r2SCAN run on CdPb6S7 (I4/mmm) finished: orientationally averaged effective hole mass (harmonic average) = 0.249 m₀
LDA run on BaLi2GeO4 (I-42m) (remark: doubtful) finished: orientationally averaged effective hole mass (harmonic average) = 1.117 m₀
HLE17 run on AlHg2CuTe4 (I-42m) finished: orientationally averaged effective hole mass (harmonic average) = 0.168 m₀
WC run on CsRbH2I4 (I422) finished: orientationally averaged effective hole mass (harmonic average) = 0.881 m₀, Voigt–Reuss–Hill shear modulus = 4.81 GPa, E_Hill = 12.28 GPa, C11 = 16.48 GPa, C12 = 8.94 GPa
PBEsol run on HfTlCsF6 (P312) (remark: doubtful) finished: orientationally averaged effective hole mass (harmonic average) = 5.211 m₀
mTASK run on B6As5Sb (Cm) finished: orientationally averaged effective hole mass (harmonic average) = 0.200 m₀
r2SCAN run on HgNaN3O6 (R3) (remark: doubtful) finished: orientationally averaged effective hole mass (harmonic average) = 2.205 m₀
PBEsol run on AlYN2 (P3m1) finished: orientationally averaged effective hole mass (harmonic average) = 1.868 m₀, Voigt–Reuss–Hill shear modulus = 42.83 GPa, E_Hill = 116.5 GPa, C11 = 201.1 GPa, C12 = 92.30 GPa